First-principles data

With r2SCAN+U, we obtain for LiFeO2 in Pmc21 a unit cell volume (8 atoms) of 87.60 Å³ and a volume per atom of 10.95 Å³.